compound	space group	method	HSE06 bulk modulus (Reuss average) at room temperature [GPa]
monoclinic PtGeO$_{4}$	P2/m, No. 10	hybrid HSE06, Reuss's bound at 300 K	262.5
monoclinic TmMoO$_{4}$	C2/c, No. 15	hybrid HSE06, Reuss's bound at 300 K	160.1